Co2La3CaO8 (space group Cm) by r²SCAN+U and HSE06 (remark: signs depend on the cell's orientation) => piezoelectric strain coefficient (d11) 2.2 pC/N, piezoelectric strain coefficient (d12) -1.0 pC/N, piezoelectric strain coefficient (d13) -1.0 pC/N, piezoelectric strain coefficient (d15) 1.2 pC/N, piezoelectric strain coefficient (d24) -2.0 pC/N, piezoelectric strain coefficient (d26) 1.8 pC/N
YLa2C6 (space group C2/m) by r2SCAN => plasma frequency 5.58 eV, rms Fermi velocity 7.85 ×10⁵ m/s, resistivity times mean free path 13.2 ×10⁻¹⁶ Ω m², lowest plasma frequency 5.13 eV, highest plasma frequency 6.37 eV, resistivity times mean free path along best axis 10.4 ×10⁻¹⁶ Ω m²
bilayer with CaFI on top of GaS by r²SCAN+rVV10 => binding energy 10.5 meV/Å², spacing 3.80 Å, interface dipole -0.0231 eV
InGeO3 (space group P-31m), Pb on the Ge site, 1/6 substitution by HSE06 (remark: doubtful: it includes the strain energy of another functional's geometry) => substitution energy 2.44 eV
Si, defect pair of a substitutional Ga dopant and interstitial Fe by HSE06 => transition level above valence band (+1/0) 0.23 eV, transition level below conduction band (+1/0) 0.92 eV
hexagonal NbB2 by r2SCAN => net moment 0.00 μB per atom
Cu2Ni3 (space group R-3m) by r2SCAN => colour CIELAB (L*) 86, colour CIELAB (a*) 1, colour CIELAB (b*) 3, colour CIELAB (C*) 3
Au2RhBa (space group R-3m) by PBEsol => volume 24.4 Å³ per atom
fcc La by r2SCAN => states at the Fermi level per eV per atom of its element (La 5d) 1.64, states at the Fermi level per eV per atom of its element (La 4f) 0.17
In12ZrLa3 (space group P4/mmm) by r2SCAN => plasma frequency 4.42 eV, rms Fermi velocity 6.97 ×10⁵ m/s, resistivity times mean free path 19.3 ×10⁻¹⁶ Ω m², lowest plasma frequency 3.98 eV, highest plasma frequency 4.62 eV, resistivity times mean free path along best axis 17.6 ×10⁻¹⁶ Ω m²
Ta2O5 (space group C2/m) by PBEsol => lowest optical phonon at the zone centre (negative if imaginary) 95.00 cm⁻¹, long-wavelength refractive index (mean over directions) 1.936 [expt.: Ta2O5 (phase not stated): refractive index = 2.24 (single crystal, at 514.5 nm)]
CuRb3Br5 (space group Ibam) by r²SCAN+rVV10 => magnetisation 0.038 T
GaCu4Pt5 (space group P4/mmm) by r2SCAN => reflectance (450 nm) 56 %, reflectance (550 nm) 56 %, reflectance (633 nm) 60 %, reflectance (650 nm) 61 %
Zr2Ru5GeSi2 (space group P4/mbm) by r2SCAN => interband ε2 (0.5 eV) 12, interband ε2 (0.75 eV) 14, interband ε2 (1 eV) 13, interband ε2 (1.25 eV) 16, interband ε2 (1.5 eV) 23, interband ε2 (2 eV) 22
CoCrB2O6 (space group C2/c) by r²SCAN+U => volume 7.8 Å³ per atom
Au3PdSc4 (space group Pmmm) by r2SCAN => electrons per atom (filled shells, Sc 3d) 1.8, band centre from the Fermi level (filled shells, Sc 3d) -2.43 eV, electrons per atom (filled shells, Pd 4d) 9.3, band centre from the Fermi level (filled shells, Pd 4d) -3.47 eV, electrons per atom (filled shells, Au 5d) 9.6, band centre from the Fermi level (filled shells, Au 5d) -5.28 eV
TiN, +2% equibiaxial strain in (111) by GFN1-xTB (tight binding) => lowest optical phonon at the zone centre (negative if imaginary) 264.4 cm⁻¹
NbFeSe3 (space group P2_1/m) by r²SCAN+rVV10 => states at the Fermi level per eV per atom of its element (Fe 3d) 0.22, states at the Fermi level per eV per atom of its element (Nb 4d) 0.20, states at the Fermi level per eV per atom of its element (Se 4p) 0.097
Al3In2As4P (space group R3m) by TASK => hole mass (harmonic mean over directions) 0.262 m_e
Mg2ICl3 (space group P-3m1) by r²SCAN with spin–orbit coupling => valence spin splitting 0.00 meV, valence spin splitting coefficient α 0.00 eV Å, conduction spin splitting 0.00 meV, conduction spin splitting coefficient α 0.00 eV Å
amorphous HfSiO4, Ge on Hf's site by HSE06 (remark: this method failed its lab check; a learned potential made the glass) => standard deviation over sites of the transition level above valence band (0/-1) 0.38 eV, standard deviation over sites of the transition level above valence band (-1/-2) 0.42 eV, standard deviation over sites of the transition level above valence band (0/-2) 0.38 eV
Bi3Ga5O12 (space group Ia-3d), F on O's site, in the growth that favours it most by r²SCAN with HSE06 band edges (remark: further charges may be stable) => formation energy with Fermi level at valence band top (charge +1) -1.35 eV, formation energy with Fermi level at valence band top (charge -1) 5.92 eV
LaCoSn3 (space group I4mm) by r2SCAN => resistivity times mean free path along worst axis 27.7 ×10⁻¹⁶ Ω m²
4H-SiC, defect pair of interstitial C and interstitial H by HSE06 (remark: shallow levels aren't counted) => highest stable charge 1 e, lowest stable charge -1 e